First-principles data

At the r²SCAN+D3(BJ) level, VO2At [#63] shows a unit cell volume of 321.4 Å³, a number of formula units Z of 4 and a volume per atom of 20.09 Å³.